Simulation summary

KGeVCl6 [C2], spins up-up-down-down
functional: PBEsol
maximum local spin moment: 1.904 μ_B

TlCrVI$_6$(11$\bar{2}$0) [P312], 3.5 Å film
functional: r2SCAN
maximum local spin moment: 3.474 μ_B